[HSE06] Ta3Au2 in I4/mmm: cell volume = 175.4 Å³, number of formula units Z = 2, volume per atom = 17.54 Å³
[vdW-DF-cx] Na2InScS4 in P-3m1: volume of the unit cell (Z = 1) = 166.6 Å³